Computed values

With DFT (PBEsol), we obtain for ordered Zn₀.₂₅Cd₀.₇₅Te [Pm-3m] a unit cell volume of 206.7 Å³ and a number of atoms in the cell of 8.
Calculations on SnNbS2Se2 [P3m1] with PBE+D3(BJ) yield a unit cell volume (6 atoms) of 132.1 Å³ and a volume per atom of 22.01 Å³.
With DFT (PBEsol), we obtain for tantalum chromium nitride (TaCrN₂) [Imm2] a unit cell volume (Z = 2) of 74.79 Å³.
Calculations on barium zinc tin selenide (BaZnSnSe₄) [Cc] with r2SCAN meta-GGA yield a unit cell volume (Z = 4) of 868.0 Å³.
Calculations on actinium aluminum telluride (AcAl₃Te₆) [P4/ncc] with r²SCAN+rVV10 yield a unit cell volume (40 atoms) of 1375 Å³ and a volume per atom of 34.37 Å³.
Calculations on aluminium thiophosphate [I-4] with r2SCAN meta-GGA yield a unit cell volume (Z = 2) of 273.7 Å³.
With BEEF-vdW, we obtain for D022 niobium trialuminide a unit cell volume of 127.8 Å³ and a number of formula units Z of 2.
Calculations on the Ti-Zn-Au compound TiZnAu [I4mm] with r2SCAN meta-GGA yield a unit cell volume of 96.34 Å³, a number of formula units Z of 2 and a volume per atom of 16.06 Å³.
Calculations on the Ag-Au compound AgAu [Pmma] with mBEEF yield a unit cell volume of 68.81 Å³, a number of atoms in the cell of 4 and a volume per atom of 17.20 Å³.
Calculations on Ir₄Rh₄Zn₄MgAl₃ [P-42m] with r2SCAN meta-GGA yield a unit cell volume (16 atoms) of 215.9 Å³.
With PBE+D3(BJ), we obtain for 2H-SnS2 [P-3m1] a unit cell volume of 67.52 Å³, a number of atoms in the cell of 3 and a volume per atom of 22.51 Å³.
Calculations on ruthenium hafnium carbide (Ru₂Hf₂C₃) [C2/m] with DFT (PBEsol) yield a unit cell volume of 171.4 Å³ and a number of atoms in the cell of 14.
With DFT (PBEsol), we obtain for lanthanum ruthenium selenide (La₂RuSe) [R-3m] a unit cell volume (hexagonal axes) of 318.7 Å³ and a number of formula units Z of 3.
With HSE06 hybrid DFT, we obtain for the Ti-Hf-Ni-Pt compound TiHf₅NiPt [Pmm2] a unit cell volume (8 atoms) of 149.8 Å³.
Calculations on strontium chromate(VI) [P2₁/c] with revTPSS yield a unit cell volume of 347.5 Å³ and a number of formula units Z of 4.
Calculations on PbPtSe [P213] with vdW-DF3-opt2 yield a unit cell volume (Z = 4) of 268.1 Å³.